Simulation summary

Task: estimate the r2SCAN result for cubic Al1 Fe1 Mn6 O2 in Fm-3m (remark: another spin order may be lower).
Answer: net moment per formula unit 22.68 μB

Q: What does r2SCAN+U give for rhombohedral Fe2 O4 Si1 in R-3?
A: The net moment per formula unit is 0.00 μB.

Q: What does r2SCAN+U+rVV10 give for CuPd(NO3)4 in P21 (remark: the magnetic order is undecided)?
A: The net moment per formula unit is 1.00 μB.

Task: estimate the PBE+U result for orthorhombic As5 Ca2 Eu2 Li5 in Cmcm (remark: another spin order may be lower).
Answer: net moment per formula unit 14.06 μB

Q: What does r2SCAN give for TbNb6Sn6 in P6/mmm (remark: 4f moments left out)?
A: The net moment per formula unit is 0.00 μB.

Task: estimate the r2SCAN+rVV10 result for CrBrCl2 in C2/m (remark: the magnetic order is undecided).
Answer: net moment per formula unit 3.0 μB

Task: estimate the r2SCAN result for monoclinic Al1 In1 Se2 in C2/c.
Answer: net moment per formula unit 0.00 μB

Q: What does r2SCAN+rVV10 give for Cs2Ag3I7 in Pm?
A: The net moment per formula unit is 0.00 μB.

Q: What does r2SCAN+U give for trigonal Fe3 K1 Mo2 O11 in P321?
A: The net moment per formula unit is 0.00 μB.

Q: What does r2SCAN+rVV10 give for tetragonal Au1 Br5 Cs2 in P4/mmm?
A: The net moment per formula unit is 0.21 μB.

Task: estimate the PBE result for CuAuO2 in C2/m.
Answer: net moment per formula unit 0.22 μB

Task: estimate the PBEsol result for tetragonal Fe3 Mn1 Ni1 Pt1 in P4mm (remark: doubtful; another spin order may be lower).
Answer: net moment per formula unit 6.06 μB

Task: estimate the r2SCAN+rVV10 result for rhombohedral As1 In1 Te1 Zn1 in R3m.
Answer: net moment per formula unit 0.00 μB

Q: What does r2SCAN give for rhombohedral Gd₄C₂H₂Se in R-3m?
A: The net moment per formula unit is 0.00 μB.

Task: estimate the HSE06 result for Hf4CrC2N3 in I4mm (remark: not the ground state).
Answer: net moment per formula unit 2.78 μB

Q: What does r2SCAN give for orthorhombic Ag1 Co1 Pd1 Pt1 in Pmmm (remark: another spin order may be lower)?
A: The net moment per formula unit is 2.75 μB.

Q: What does r2SCAN+rVV10 give for tetragonal Mo1 Se2 Ta3 in P4mm?
A: The net moment per formula unit is 0.00 μB.

Task: estimate the r2SCAN result for monoclinic Ba5 Nb2 O11 in C2.
Answer: net moment per formula unit 0.00 μB

Task: estimate the HSE06 result for RaMo6O12 in C2/m (remark: the magnetic order is undecided).
Answer: net moment per formula unit 0.00 μB

Task: estimate the r2SCAN+U result for monoclinic O8 P4 Sr1 V2 in C2/m.
Answer: net moment per formula unit 0.00 μB

Task: estimate the r2SCAN result for LiReCo3P12 in R-3.
Answer: net moment per formula unit 0.00 μB

Task: estimate the PBEsol result for orthorhombic C3 Hf1 Nb1 Ti1 in Imm2.
Answer: net moment per formula unit 0.00 μB

Q: What does r2SCAN give for triclinic Cu6 O8 Ru1 in P-1 (remark: the magnetic order is undecided)?
A: The net moment per formula unit is 0.00 μB.

Q: What does PBEsol+SOC give for rhombohedral Gd1 O2 Sc1 in R-3m (remark: other calculations of this phase find no net moment)?
A: The net moment per formula unit is 6.91 μB.